{"formula": "Ag₃Cu₅", "sg": "Amm2", "xc": "hybrid DFT (HSE06)", "volume of the conventional unit cell [Å³]": 228.8, "number of atoms in the cell": 16, "volume per atom [Å³]": 14.30}
{"formula": "β-tin Ge", "sg": "I4₁/amd", "xc": "GFN1-xTB (tight binding)", "unit cell volume (4 atoms) [Å³]": 76.82}
{"formula": "Pb₆InNa", "sg": "P6̄m2", "xc": "DFT (r2SCAN)", "unit cell volume (Z = 1) [Å³]": 238.6}
{"formula": "AlGaAg₂O₄", "sg": "C2/c", "xc": "DFT (r2SCAN)", "unit cell volume [Å³]": 367.4, "number of atoms in the cell": 32}
{"formula": "Zr2WO6", "sg": "P42/nmc", "xc": "r2SCAN+U", "unit cell volume [Å³]": 193.7, "number of atoms in the cell": 18}
{"formula": "AgTlTe₂", "sg": "R3̄m", "xc": "DFT (PBE)", "conventional cell volume (hexagonal axes) [Å³]": 349.1, "number of atoms in the cell": 12}
{"formula": "Al₂CaSe₃S", "sg": "Ccc2", "xc": "DFT (r2SCAN)", "unit cell volume [Å³]": 689.6, "number of formula units Z": 4}
{"formula": "Nb₂Sr", "sg": "Cmcm", "xc": "DFT (r2SCAN)", "conventional cell volume (156 atoms) [Å³]": 4839, "volume per atom [Å³]": 31.02}